* CsGdTeSe (space group P63mc): r2SCAN+rVV10 band centre from the valence band top (filled shells, Te 5s) -9.93 eV, electrons per atom (filled shells, Te 5p) 4.8, band centre from the valence band top (filled shells, Te 5p) -1.32 eV, electrons per atom (filled shells, Se 4p) 4.9, band centre from the valence band top (filled shells, Se 4p) -1.98 eV
* PuH2Cl (space group R-3m): r2SCAN+rVV10 band centre from the valence band top (filled shells, Cl 3p) -4.16 eV